Calculated properties

We ran HSEsol on LaAgCdAs2 (No. 156) and found that its calculated minimum direct energy gap is 0.976 eV.

When Sr2(CN2)Cl2 (No. 12) is calculated with DFT-r2SCAN, the nearest-neighbour bond length d(C–N) is 1.23 Å, the nearest-neighbour bond length d(Sr–N) is 2.61 Å and the nearest-neighbour bond length d(Sr–Cl) is 3.02 Å.

We ran DFT-HSE06 on Nb (No. 70) (under an applied pressure of 6 GPa) and found that its wavenumber of the lowest-lying optical phonon at the Brillouin zone centre (negative if imaginary) is 12.19 1/cm.

When the Ca/amorphous ZrO2 interface is calculated with r2SCAN with HSE06 band edges (remark: a learned potential made the glass; doubtful), the Schottky barrier height for holes is 4.36 eV.

When Ti2Sn (No. 63) is calculated with DFT-r2SCAN, the ρλ along the worst axis is 36.6 ×10⁻¹⁶ Ω m² and the transport spin polarization is -36 %.

When NiSe (No. 166) is calculated with DFT-HSE06, the calculated band-gap energy is 0.0 eV.

When interstitial H in AgCuIn2S4 (I-42m) (in the growth that favours it most) is calculated with r2SCAN with HSE06 band edges, the E_form at the VBM (q = +1) is 0.66 eV, the E_form at the VBM (q = 0) is 1.72 eV and the E_form at the VBM (q = -1) is 3.10 eV.

We ran DFT-PBEsol on TaMoRuPt (No. 40) and found that its DOS near EF (about ±0.2 eV) is 0.917 states/eV per atom.

We ran DFT-HSE06 on the (101) surface plane of Nb5Ir4Rh (No. 123) (slab thickness = 11.2 Å) (remark: doubtful: it includes the strain energy of another functional's geometry) and found that its E_surf is 2.8 J/m^2.

When MgGa2Br2Cl6 (No. 147) is calculated with r2SCAN+rVV10, the energy above hull (E_hull) is 39 meV atom⁻¹, the cohesive energy of the solid is 3.17 eV per atom and the theoretical density is 2.57 g/cm^3.

When ordered Cd0.25Zn0.75Se (No. 215) is calculated with DFT-r2SCAN, the shear modulus is 25 GPa and the Young modulus is 65 GPa.

We ran r2SCAN+rVV10 on SrLa6OsI12 (No. 148) and found that its mean atoms-in-molecules (AIM) charge on Sr is 1.53 e, its mean atoms-in-molecules (AIM) charge on La is 1.58 e, its mean atoms-in-molecules (AIM) charge on Os is -2.58 e and its mean atoms-in-molecules (AIM) charge on I is -0.70 e.

We ran DFT-r2SCAN on BaCu2In3 (No. 191) and found that its plasma frequency is 5.33 eV, its root-mean-square Fermi velocity is 8.37 ×10⁵ m/s, its bulk resistivity × electron mean free path is 15.1 ×10⁻¹⁶ Ω m², its ωp,min is 5.22 eV, its largest principal plasma frequency is 5.55 eV and its ρ0λ along the best axis is 13.8 ×10⁻¹⁶ Ω m².

When Na2AgMgBr5 (Cmc21) is calculated with r2SCAN+rVV10, the VB1–VB2 splitting is 0.03 eV.

We ran r2SCAN+U on FrMnAlF6 (No. 74) and found that its avg. Bader vol. (Fr) is 39.7 Å³, its avg. Bader vol. (Mn) is 9.9 Å³, its avg. Bader vol. (Al) is 3.0 Å³ and its avg. Bader vol. (F) is 14.4 Å³.

When ScSbTe3 (No. 11) is calculated with r2SCAN+rVV10, the exfoliation energy is 18.2 meV/Å² and the E_exf (no vdW term) is 3.68 meV/Å².